Computed values

ZnGe0.125Si0.875P2 (I-42d, tetragonal), random mixed crystal by r²SCAN → mean nearest neighbour distances (Ge–P) 2.32 Å, mean nearest neighbour distances (Si–P) 2.26 Å
Ta2V0.75Co0.25O6 (P4_2/mnm, tetragonal), random mixed crystal by r²SCAN+U → mean nearest neighbour distances (V–O) 2.12 Å, mean nearest neighbour distances (Co–O) 2.12 Å